DFT results

formula; symmetry; system; method; surface energy [J/m²]
TiPtSi; Pnma; (210) surface plane; r²SCAN+rVV10; 2.17